DFT results

In2Ga4PSb5 (P3m1) | vdW-DF3-opt2 | conventional cell volume: 354.4 Å³ | number of formula units Z: 1